| Formula | Space group | Functional | Result |
|---|---|---|---|
| BaSrCu$_2$Cr$_2$As$_4$ | C222, orthorhombic | SevenNet-l3i5 (machine-learned potential) | unit cell volume 425.8 Å³; number of atoms in the cell 20 |
| Li2HPS4 | P1 | HSE | volume of the conventional unit cell (Z = 1) 152.9 Å³ |
| intermetallic Ca$_2$NiPt | Fm-3m, cubic | r²SCAN | unit cell volume (Z = 4) 325.1 Å³ |
| Pt | Cmcm, orthorhombic | N12 | unit cell volume (4 atoms) 61.10 Å³; volume per atom 15.27 Å³ |
| Mo$_2$SiGe | Amm2, orthorhombic | r²SCAN | unit cell volume 117.6 Å³; number of formula units Z 2; volume per atom 14.71 Å³ |
| aluminum indium gallium nitride (Al$_3$InGa$_2$N$_6$) | P3m1, trigonal | PET-OMAD-S (machine-learned potential) | unit cell volume 138.8 Å³; number of formula units Z 1; volume per atom 11.57 Å³ |
| calcium gallium antimonide (Ca$_3$Ga$_2$Sb$_4$) | C2/c, monoclinic | r2SCAN0 | unit cell volume (36 atoms) 1065 Å³ |
| Ni$_3$Tl$_2$SeS | R3m, rhombohedral | r²SCAN | unit-cell volume (hexagonal axes) 374.3 Å³; number of atoms in the cell 21; volume per atom 17.82 Å³ |
| spinel MgGa$_2$O$_4$ | Fd-3m, cubic | GGA-PBEsol | unit-cell volume (Z = 8) 585.3 Å³; volume per atom 10.45 Å³ |
| TiV3C4 | Pmm2 | vdW-DF-C09 | unit cell volume 93.06 Å³; number of atoms in the cell 8 |
| intermetallic YPd$_3$Bi$_3$ | P4/nmm, tetragonal | r2SCAN+rVV10 | unit-cell volume (14 atoms) 324.5 Å³; volume per atom 23.18 Å³ |
| Li$_{12}$Ge$_2$S$_5$ | R-3m, rhombohedral | r2SCANh | cell volume (hexagonal axes, 57 atoms) 909.1 Å³ |
| Sc2IrPd | P4/mmm | r²SCAN | conventional cell volume (4 atoms) 68.80 Å³ |
| intermetallic Cu$_5$Al | P-62m, hexagonal | MACE-MPA-0 (machine-learned potential) | conventional cell volume 73.64 Å³; number of formula units Z 1 |
| Zr$_2$TiNiPd$_3$As$_4$ | Pm, monoclinic | r²SCAN | unit cell volume (Z = 1) 189.5 Å³ |
| InSbSeTe$_2$ | C2/m, monoclinic | BEEF-vdW | unit cell volume 654.6 Å³; number of atoms in the cell 20 |
| AlNS2Cl4 | Pnma | r2SCAN+rVV10 | cell volume 815.0 Å³; number of atoms in the cell 32; volume per atom 25.47 Å³ |
| NaCl-type LaSe | - | revTPSS | volume of the unit cell 224.0 Å³; number of atoms in the cell 8 |
| barium strontium calcium oxide (Ba$_3$SrCa$_2$O$_6$) | P-62m, hexagonal | r²SCAN | unit cell volume (Z = 1) 211.4 Å³ |
| Cd$_5$HgS$_2$Se$_4$ | P3m1, trigonal | PET-OMat-S (machine-learned potential) | unit cell volume 345.3 Å³; number of formula units Z 1; volume per atom 28.78 Å³ |
| lutetium silver sulfide (LuAgS$_2$) | R-3m, rhombohedral | r2SCAN+rVV10 | conventional cell volume (hexagonal axes, Z = 3) 244.1 Å³; volume per atom 20.34 Å³ |
| intermetallic Hf$_3$Ti$_2$Os$_3$ | P6$_3$/mcm, hexagonal | r²SCAN | unit cell volume (16 atoms) 277.3 Å³; volume per atom 17.33 Å³ |
| RuRh4Ni | Pm | MACE-MPA-0 (machine-learned potential) | cell volume (6 atoms) 81.45 Å³; volume per atom 13.57 Å³ |
| La2I5Br | Amm2 | rVV10 | cell volume (16 atoms) 616.0 Å³ |
| GeTi$_2$O$_6$ | C222, orthorhombic | SevenNet-0 (machine-learned potential) | volume of the unit cell (18 atoms) 346.3 Å³; volume per atom 19.24 Å³ |
| intermetallic Ni$_2$CuAl$_5$ | Imm2, orthorhombic | SevenNet-l3i5 (machine-learned potential) | cell volume V (Z = 2) 214.0 Å³; volume per atom 13.37 Å³ |
| Ca4In4SbAs3 | R3m | GGA-PBEsol | cell volume (hexagonal axes, 36 atoms) 994.1 Å³; volume per atom 27.61 Å³ |
| copper zinc tantalum oxide (CuZnTa$_2$O$_7$) | Pc, monoclinic | r2SCAN+U | volume of the unit cell (44 atoms) 495.4 Å³ |
| half-Heusler MgCuSn | - | LDA | conventional cell volume 224.5 Å³; number of formula units Z 4 |
| Sn3SiO8 | Cmmm | PW91 | conventional cell volume 278.9 Å³; number of formula units Z 2 |
| Au$_2$Te$_2$Se | C2/m, monoclinic | HSE | volume of the unit cell 234.7 Å³; number of formula units Z 2 |
| Ba2ScTaO6 | P4/mmm | SevenNet-0 (machine-learned potential) | volume of the conventional unit cell 144.4 Å³; number of formula units Z 1; volume per atom 14.44 Å³ |